| Crystal | Space group | System | Method | Remark | Mean lattice thermal conductivity at 300 K by the Boltzmann equation in r2SCAN+U [W/(m K)] | Lattice thermal conductivity in its worst direction at 300 K by the Boltzmann equation in r2SCAN+U [W/(m K)] | Ratio of the best direction's lattice thermal conductivity to the worst's at 300 K by the Boltzmann equation in r2SCAN+U | Mean lattice thermal conductivity in r2SCAN+U at 300 K in grains of 20 nm [W/(m K)] |
|---|---|---|---|---|---|---|---|---|
| MgNiO2 | P4/mmm | temperature: 300, grain: 20 | Boltzmann equation in r²SCAN+U | without scattering by spins | 45.38 | 42.57 | 1.10 | 11.4 |